glassy Si₀.₈₃Zn₀.₁₇Ox; r2SCAN+rVV10 (remark: a learned potential made the glass; the cells have voids); S_vib(300 K) 1.86 k_B per atom; ZPE 99.1 meV atom⁻¹
In2Sn2S3 (space group C2/c); r2SCAN+rVV10; hull distance 131 meV atom⁻¹; cohesive energy (E_coh) 3.50 eV per atom; density of states at the Fermi level 0.03 per eV per atom; unrenormalized Sommerfeld coefficient γ_0 0.49 mJ/(mol K²); density 5.35 g cm⁻³; ΔE_f with SOC -0.429 eV per atom
HfMoTaW (space group F4̄3m); PBEsol; lowest ω_opt(Γ) (< 0 if imaginary) 157.9 cm⁻¹; mean linear expansion coefficient α at 300 K 6.535 ×10⁻⁶ K⁻¹; overall Grueneisen parameter (T = 300 K) 1.764; isobaric heat capacity at 300 K 100.00 J/(mol K); entropy at 298.15 K 149.16 J/(mol K)
glassy Ge₀.₄₉Te₀.₂₉Se₀.₁₄Si₀.₀₈; r2SCAN+rVV10 (remark: a learned potential made the glass); S_vib(300 K) 4.82 k_B per atom; ZPE 27.5 meV atom⁻¹
AmBa₂CoCu₂O₇ (space group Pmm2); r2SCAN+U; hull distance 58 meV atom⁻¹; density of states at the Fermi level 0.12 per eV per atom; unrenormalized Sommerfeld coefficient γ_0 3.8 mJ/(mol K²); density 7.65 g cm⁻³; ΔE_f with SOC -2.095 eV per atom
Al₃CoRu₂ (space group P4/mmm); PBEsol+DMFT; electronic specific-heat coefficient γ 11.454 mJ/(mol K²)
Ag₆CaF₁₂ (space group P1); r2SCAN; isochoric heat capacity C_V at T = 50 K 154 J/(mol K); isochoric heat capacity C_V at T = 100 K 276 J/(mol K); isochoric heat capacity C_V at T = 200 K 390 J/(mol K); isochoric heat capacity C_V at T = 298 K 431 J/(mol K); isochoric heat capacity C_V at T = 600 K 462 J/(mol K); isochoric heat capacity C_V at T = 1000 K 469 J/(mol K)
AgAl with 2/10 substitution of Ag atoms by Au; r2SCAN (remark: it fails the test of stability); ΔV/V on formation from the elements -0.425 %; formation enthalpy -0.0702 eV/atom; E(compound) − E(competing phases) 0.089 eV/atom